| Formula | Symmetry | Functional | Result |
|---|---|---|---|
| SnY6P2S3 | C2/m | r²SCAN | normalized first moment of the occupied P 3p projected density of states about E_F -3.32 eV; S 3p orbital occupancy per atom 4.7; normalized first moment of the occupied S 3p projected density of states about E_F -5.08 eV |
| SnLaSe | I4/mmm | r2SCAN+rVV10 | normalized first moment of the occupied Sn 5p projected density of states about E_F -2.21 eV; Se 4p orbital occupancy per atom 4.5; normalized first moment of the occupied Se 4p projected density of states about E_F -2.92 eV |
| Nb3FeSe8S2 | Pm | r2SCAN+rVV10 | normalized first moment of the occupied S 3p projected density of states about E_F -3.67 eV |
| Ag2AuSiTe4 | I-42m | r2SCAN+rVV10 | normalized first moment of the occupied Te 5s projected density of states about E_F -11.48 eV; Te 5p orbital occupancy per atom 4.4; normalized first moment of the occupied Te 5p projected density of states about E_F -2.94 eV |